Crystal  Symmetry  Functional  Remark  Result
TiMnB4  P6/mmm  DFT-r2SCAN  -  unit cell volume 48.90 Å³; number of atoms in the cell 6
C2H6O6  P2_1/c  optPBE-vdW  doubtful: it relaxed to a cell whose proportions differ from the given one's by over 8%  unit cell volume (28 atoms) 246.7 Å³
Ti2SnHfO8  P2  MACE-MPA-0 (machine-learned potential)  -  unit cell volume (Z = 1) 155.6 Å³
Sn2AgRhLa  P4/nmm  DFT-r2SCAN  -  unit cell volume 231.8 Å³; number of atoms in the cell 10
Ga2Cu2O5  P-1  DFT-r2SCAN  -  unit cell volume (Z = 8) 752.4 Å³
AuNa3O  Pm-3m  DFT-r2SCAN  -  unit cell volume (Z = 1) 93.60 Å³
WTiCu6Te8  F-43m  DFT-HSE06  -  unit cell volume 1721 Å³; number of atoms in the cell 64; volume per atom 26.89 Å³
Hg2AsI  R3m  PW91  -  unit cell volume (hexagonal axes, 12 atoms) 401.6 Å³
orthorhombic MgGeN2  Pna21  DFT-HSE06  -  unit cell volume 187.2 Å³; number of formula units Z 4
Co7O8  I-4m2  r2SCAN+U  -  unit cell volume 365.7 Å³; number of formula units Z 2; volume per atom 12.19 Å³
PaFr3Te4  Cmmm  r2SCAN+rVV10  -  unit cell volume 774.7 Å³; number of formula units Z 2
SnPb2SiP4  I-4  DFT-r2SCAN  -  unit cell volume 400.4 Å³; number of formula units Z 2
Mg3Hg2ZnS6  P3m1  PET-MAD-S 1.6 (machine-learned potential)  -  unit cell volume 279.1 Å³; number of formula units Z 1
ZnIn2Te2  P2_1/m  DFT-r2SCAN  -  unit cell volume (10 atoms) 291.4 Å³
Zr2HfCN2  Fmm2  DFT-PBE  -  unit cell volume 295.0 Å³; number of atoms in the cell 24
V5Ge3  I4/mcm  DFT-r2SCAN  -  unit cell volume 443.2 Å³; number of formula units Z 4
Al2BiS4  P4/nnc  DFT-r2SCAN  -  unit cell volume (28 atoms) 693.8 Å³; volume per atom 24.78 Å³
V2MnCoO7  C2  MACE-MPA-0 (machine-learned potential)  -  unit cell volume 286.4 Å³; number of atoms in the cell 22; volume per atom 13.02 Å³
beta-gallium(II) sulfide  P6_3/mmc  DFT-r2SCAN  -  unit cell volume (Z = 4) 180.1 Å³
KCaNb2O6  Cmmm  SevenNet-0 (machine-learned potential)  -  unit cell volume 263.1 Å³; number of atoms in the cell 20
PbGe15  P3m1  GFN1-xTB (tight binding)  -  unit cell volume 404.1 Å³; number of formula units Z 1
AuPt3  I4/mmm  PET-MAD-S 1.6 (machine-learned potential)  -  unit cell volume 126.5 Å³; number of atoms in the cell 8
Li2SiO3 (lithium metasilicate)  Cmc2_1  DFT-r2SCAN  -  unit cell volume 233.1 Å³; number of formula units Z 4
SiCl4 (tetrachlorosilane)  I-43m  r2SCAN+rVV10  -  unit cell volume 314.9 Å³; number of formula units Z 2
MgCu2Zn  Fm-3m  DFT-PBEsol  -  unit cell volume 215.1 Å³; number of atoms in the cell 16
GaIn3O6  R3  SevenNet-0+D3(BJ) (machine-learned potential)  -  unit cell volume (hexagonal axes) 365.7 Å³; number of formula units Z 3
CoRh3Bi4S4  R3  DFT-PBEsol  -  unit cell volume (hexagonal axes, Z = 3) 668.4 Å³
GaCuPd14  Amm2  DFT-r2SCAN  -  unit cell volume (32 atoms) 470.4 Å³
Rh2WMg  I4/mmm  DFT-r2SCAN  -  unit cell volume (Z = 2) 117.6 Å³
ZnTe (zinc telluride)  P-3m1  r2SCAN+D3(BJ)  -  unit cell volume (Z = 2) 112.5 Å³
Zr3Hf7  Immm  SevenNet-l3i5 (machine-learned potential)  -  unit cell volume 452.1 Å³; number of formula units Z 2
Y6Cu6In2Ge  C2/m  DFT-r2SCAN  -  unit cell volume 623.3 Å³; number of atoms in the cell 30